Within PET-OMAD-S (machine-learned potential), trigonal Ge5Si (P3m1) is found to have a unit cell volume of 133.4 Å³, a number of atoms in the cell of 6 and a volume per atom of 22.24 Å³.

Within r²SCAN+rVV10, trigonal Al3Y6LiSe14 (P3) is found to have a unit cell volume of 557.8 Å³ and a number of atoms in the cell of 24.

RbNa2Au3BiP (R3m) was studied in mBEEF, where its unit cell volume (hexagonal axes, Z = 3) equals 623.1 Å³ and its volume per atom equals 25.96 Å³.

Ti11Ni4Zn9 (Cmmm) was studied in r²SCAN, where its unit cell volume (Z = 2) equals 702.2 Å³.

Within r²SCAN, tetragonal silver(I) sulfide (Ag2S) (P4_32_12) is found to have a unit cell volume (12 atoms) of 244.1 Å³.

keatite (silicon(IV) oxide) was studied in PBE0, where its unit cell volume equals 510.5 Å³ and its number of formula units Z equals 12.

La2SbO5 (P21) was studied in r²SCAN+rVV10, where its unit cell volume (Z = 4) equals 496.6 Å³.

cubic VCsN2 (Fd-3m) was studied in r²SCAN+rVV10, where its unit cell volume equals 570.6 Å³ and its number of atoms in the cell equals 32.

Within r²SCAN+D3(BJ), Y3CuAg2 (P4/mmm) is found to have a unit cell volume (Z = 1) of 134.0 Å³ and a volume per atom of 22.33 Å³.

Within PBE, Mn21B6As2 (Fm-3m) is found to have a unit cell volume of 1176 Å³ and a number of formula units Z of 4.

B1 tantalum(IV) carbide was studied in BEEF-vdW, where its unit cell volume (8 atoms) equals 89.81 Å³.

monoclinic BiY6As2S3 (C2/m) was studied in r²SCAN, where its unit cell volume equals 576.5 Å³ and its number of formula units Z equals 2.

beta-GaSe (P63/mmc) was studied in r²SCAN+rVV10, where its unit cell volume equals 197.2 Å³, its number of atoms in the cell equals 8 and its volume per atom equals 24.65 Å³.

Within r²SCAN+D3(BJ), monoclinic GaSb3S2Se2Te2 (Cm) is found to have a unit cell volume (20 atoms) of 542.9 Å³ and a volume per atom of 27.15 Å³.

Within PET-OMat-S (machine-learned potential), AuNi3 (R-3m) is found to have a unit cell volume (hexagonal axes) of 154.2 Å³ and a number of formula units Z of 3.

Within r²SCAN, KLi2F3 (Immm) is found to have a unit cell volume (Z = 2) of 136.5 Å³.